First-principles data

Compound & Symmetry & Functional & Result \\
\hline
Ga$_7$InZn$_{12}$ & No. 166 & r2SCAN meta-GGA & principal component of the electric field gradient at the indium site -4.45 ×10²¹ V/m²; asymmetry parameter η of the In EFG tensor 0.00; abs(C$_Q$) for In 83.1 MHz; highest-frequency In NQR line 13.9 MHz \\
Al$_4$InSe$_7$ & No. 31 & r²SCAN+rVV10 & principal component of the electric field gradient at the indium site 1.95 ×10²¹ V/m²; asymmetry parameter η of the In EFG tensor 0.07; abs(C$_Q$) for In 36.4 MHz; highest-frequency In NQR line 6.06 MHz \\
BiO$_8$Sc$_2$Ta & No. 65 & r2SCAN meta-GGA & principal component of the electric field gradient at the bismuth site -34.9 ×10²¹ V/m²; asymmetry parameter η of the Bi EFG tensor 0.61; abs(C$_Q$) for Bi 357 MHz; highest-frequency Bi NQR line 57.6 MHz; principal component of the electric field gradient at the scandium site -2.39 ×10²¹ V/m²; asymmetry parameter η of the Sc EFG tensor 0.04 \\
AuMg$_2$Sr & No. 63 & r2SCAN meta-GGA & principal component of the electric field gradient at the strontium site 4.60 ×10²¹ V/m²; asymmetry parameter η of the Sr EFG tensor 0.71; abs(C$_Q$) for Sr 33.9 MHz; highest-frequency Sr NQR line 5.42 MHz; principal component of the electric field gradient at the magnesium site 1.03 ×10²¹ V/m²; asymmetry parameter η of the Mg EFG tensor 0.79 \\
C$_9$H$_{13}$Cl$_2$N$_3$O & No. 2 & r²SCAN+rVV10 & principal component of the electric field gradient at the oxygen site -12.6 ×10²¹ V/m²; asymmetry parameter η of the O EFG tensor 0.87; abs(C$_Q$) for O 7.78 MHz; highest-frequency O NQR line 2.10 MHz \\
Mo$_2$Pt$_6$Rh & No. 12 & r2SCAN meta-GGA & principal component of the electric field gradient at the molybdenum site -1.78 ×10²¹ V/m²; asymmetry parameter η of the Mo EFG tensor 0.55; abs(C$_Q$) for Mo 0.944 MHz; highest-frequency Mo NQR line 0.269 MHz; principal component of the electric field gradient at the rhodium site -5.47 ×10²¹ V/m²; asymmetry parameter η of the Rh EFG tensor 0.37 \\
Cu$_2$S$_5$Sb$_2$ & No. 12 & r²SCAN+rVV10 & principal component of the electric field gradient at the copper site 6.10 ×10²¹ V/m²; asymmetry parameter η of the Cu EFG tensor 0.89; abs(C$_Q$) for Cu 32.4 MHz; highest-frequency Cu NQR line 18.2 MHz; principal component of the electric field gradient at the antimony site -20.3 ×10²¹ V/m²; asymmetry parameter η of the Sb EFG tensor 0.03 \\
Cu$_3$RhTi$_2$ & No. 70 & r2SCAN meta-GGA & principal component of the electric field gradient at the titanium site 2.67 ×10²¹ V/m²; asymmetry parameter η of the Ti EFG tensor 0.36; abs(C$_Q$) for Ti 15.9 MHz; highest-frequency Ti NQR line 3.37 MHz; principal component of the electric field gradient at the rhodium site -4.59 ×10²¹ V/m²; asymmetry parameter η of the Rh EFG tensor 0.46 \\
AgAlF$_6$Mg & No. 163 & r2SCAN meta-GGA & principal component of the electric field gradient at the aluminum site 0.30 ×10²¹ V/m²; asymmetry parameter η of the Al EFG tensor 0.00; abs(C$_Q$) for Al 1.05 MHz; highest-frequency Al NQR line 0.316 MHz; principal component of the electric field gradient at the fluorine site 5.61 ×10²¹ V/m²; asymmetry parameter η of the F EFG tensor 0.87 \\
Sc6PSe5 & C2/m & r2SCAN meta-GGA & principal component of the electric field gradient at the phosphorus site -0.08 ×10²¹ V/m²; asymmetry parameter η of the P EFG tensor 0.77 \\
Cl$_8$Mn$_2$PbRb & No. 147 & r²SCAN+U+rVV10 & principal component of the electric field gradient at the manganese site -2.35 ×10²¹ V/m²; asymmetry parameter η of the Mn EFG tensor 0.00; abs(C$_Q$) for Mn 18.8 MHz; highest-frequency Mn NQR line 5.63 MHz \\
Ag$_2$Au$_4$Pd & No. 65 & r2SCAN meta-GGA & principal component of the electric field gradient at the silver site -1.88 ×10²¹ V/m²; asymmetry parameter η of the Ag EFG tensor 0.85 \\
As$_4$CaLa$_2$Y & No. 10 & r²SCAN+rVV10 & principal component of the electric field gradient at the calcium site -0.10 ×10²¹ V/m²; asymmetry parameter η of the Ca EFG tensor 0.45; abs(C$_Q$) for Ca 0.102 MHz; highest-frequency Ca NQR line 0.021 MHz; principal component of the electric field gradient at the yttrium site -0.28 ×10²¹ V/m²; asymmetry parameter η of the Y EFG tensor 0.62 \\
La$_4$RhSn & No. 15 & r2SCAN meta-GGA & principal component of the electric field gradient at the rhodium site 13.5 ×10²¹ V/m²; asymmetry parameter η of the Rh EFG tensor 0.72; principal component of the electric field gradient at the tin site 4.34 ×10²¹ V/m²; asymmetry parameter η of the Sn EFG tensor 0.40 \\
Hg2CdSe3 & Cc & r²SCAN+rVV10 & principal component of the electric field gradient at the cadmium site -0.31 ×10²¹ V/m²; asymmetry parameter η of the Cd EFG tensor 0.17 \\
BaCaTiO$_{4}$ & P2$_{1}$/m & r2SCAN meta-GGA & principal component of the electric field gradient at the barium site -16.6 ×10²¹ V/m²; asymmetry parameter η of the Ba EFG tensor 0.39; abs(C$_Q$) for Ba 95.0 MHz; highest-frequency Ba NQR line 48.7 MHz; principal component of the electric field gradient at the calcium site -2.09 ×10²¹ V/m²; asymmetry parameter η of the Ca EFG tensor 0.31 \\